Simulation summary

Formula & Symmetry & System & Theory & Remark & Result \\
\hline
LaGaSe$_3$ & C2/m & - & r²SCAN+rVV10 & - & theoretical band gap 1.50 eV \\
HgWCl$_4$ & P-1 & - & r²SCAN+U+rVV10 & - & mean electron effective mass 3.50 electron masses \\
KCuInCl$_6$ & C2 & - & r²SCAN+rVV10 & - & electron density of states mass 5.3 m_e; effective density of conduction states at 300 K 3e+20 per cm³; distance to the next conduction band of its spin 2.66 eV; distance to the conduction bottom of the other spin 2.48 eV; hole mass 10 m_e; hole density of states mass 7.3 m_e \\
WB$_2$ & R-3m & (11-20) surface plane & r2SCAN meta-GGA & - & surface energy 3.50 J/m² \\
NiTi$_6$N$_3$ & P2$_1$/m & - & r2SCAN meta-GGA & - & field gradient Vzz (Ni) 5.15 ×10²¹ V/m²; field gradient's asymmetry (Ni) 0.50; quadrupole coupling size (Ni) 20.2 MHz; highest NQR line (Ni) 10.5 MHz \\
Nb6Pd7 & R-3m & - & DFT (PBEsol) & - & density of states within about 0.4 eV of the Fermi level 1.052 states/eV per atom \\
Sr8ZnBi5 & I-4 & neutral Bi interstitial, 28-atom cell, from the pure elements & r2SCAN meta-GGA & doubtful: a label or description may not fit the structure that was computed & formation energy -2.14 eV \\
MoTeSe & P-3m1 & - & rev-vdW-DF2 & - & volume 22.9 Å³ per atom \\